DFT results

compound	space group	functional	abs(d_33) [pC/N]
benitoite-type BaSi4O9	-	r2SCAN, for one domain at 0 K	0.0
Mg2GaSbN4	Pc, #7	r2SCAN, for one domain at 0 K	7.2
Mg2AlTaN4	Pc, #7	r2SCAN, for one domain at 0 K	14.3